Computed values

SCAN predicts that ordered K<sub>1.5</sub>Na<sub>0.5</sub>Te (P-4m2) has a cell volume of 252.3 Å³, a number of atoms in the cell of 6 and a volume per atom of 42.05 Å³. r2SCAN+U gives Ba3Fe2TiO9 (P-3m1) a unit-cell volume of 188.6 Å³, a number of formula units Z of 1 and a volume per atom of 12.57 Å³.